{"formula": "Cr2BrCl4F", "sg": "P1", "xc": "r²SCAN+rVV10", "exfoliation energy per unit area [meV/Å^2]": 11.3, "E_exf (no vdW term) [meV/Å^2]": 1.6}
{"formula": "SbAsP2Se6", "sg": "P1", "xc": "r²SCAN+rVV10", "exfoliation energy per unit area [meV/Å^2]": 17.4}
{"formula": "LuTeCl", "sg": "C2/m", "xc": "vdW-DF-cx", "exfoliation energy per unit area [meV/Å^2]": 15.4}
{"formula": "MnICl", "sg": "P3m1", "xc": "r²SCAN+rVV10", "exfoliation energy per unit area [meV/Å^2]": 12.9}